crystal, space group, functional, result
MgF2, Pbcn, r²SCAN, magnesium phonon band centre 348 cm^-1; fluorine phonon band centre 316 cm^-1
bcc In, -, r²SCAN, nearest-neighbour spacing d(In–In) 3.26 Å